Computed values

With r²SCAN+D3(BJ)+SOC, we obtain for Hf1 O4 Zr1 (space group P-4m2, #115) a unit-cell volume of 66.56 Å³, a number of atoms in the cell of 6 and a volume per atom of 11.09 Å³. Calculations on Al2 B2 Ga1 N5 (space group R3m, #160) with PET-OMat-S (machine-learned potential) yield a unit-cell volume (hexagonal axes, 30 atoms) of 270.0 Å³ and a volume per atom of 8.999 Å³. Calculations on Lu1 O4 Ta1 (space group I-4m2, #119) with MACE-MPA-0 (machine-learned potential) yield a unit-cell volume of 173.4 Å³ and a number of formula units Z of 2. Calculations on Al1 Bi1 O6 Te1 (space group P-31c, #163) with HSE06 yield a unit-cell volume (Z = 2) of 223.2 Å³ and a volume per atom of 12.40 Å³. Calculations on Be1 Cs4 P2 (space group R-3m, #166) with r²SCAN yield a unit-cell volume (hexagonal axes, Z = 3) of 858.0 Å³. Calculations on Ba1 Cu1 Ge2 Ni1 (space group I-4m2, #119) with r²SCAN yield a unit-cell volume (Z = 2) of 206.2 Å³. Calculations on Ag2 Al2 La1 (space group P4/nmm, #129) with r²SCAN yield a unit-cell volume of 213.4 Å³ and a number of atoms in the cell of 10. With PBEsol, we obtain for B1 Cu2 In1 Se2 Te2 (space group P1, #1) a unit-cell volume of 180.3 Å³, a number of formula units Z of 1 and a volume per atom of 22.53 Å³. Calculations on Al3 As1 P2 (space group P3m1, #156) with PBEsol+D3(BJ)-ATM yield a unit-cell volume (Z = 1) of 124.5 Å³. With r²SCANh, we obtain for Bi3 O28 Sb1 Y12 (space group C2/m, #12) a unit-cell volume (Z = 2) of 1193 Å³. Calculations on Mn4 Pd1 Pt1 (space group R-3m, #166) with PET-OMat-S (machine-learned potential) (remark: not the ground state) yield a unit-cell volume (hexagonal axes, Z = 3) of 268.8 Å³ and a volume per atom of 14.93 Å³. Calculations on orthorhombic GeS (space group Pnma) with rev-vdW-DF2 yield a unit-cell volume (8 atoms) of 167.3 Å³.